Formula & Symmetry & Functional & Result \\
\hline
Li₃YPt₂ & #164 & r²SCAN & unit-cell volume (Z = 1) 100.9 Å³ \\
NaAlSe₂ & #15 & PET-OMat-S (machine-learned potential) & conventional cell volume 420.3 Å³; number of atoms in the cell 16; volume per atom 26.27 Å³ \\